DFT results

rhombohedral Bi1 Lu2 O6 Sb1 [No. 146]
functional: r²SCAN
volume of the conventional unit cell (hexagonal axes, 30 atoms): 501.3 Å³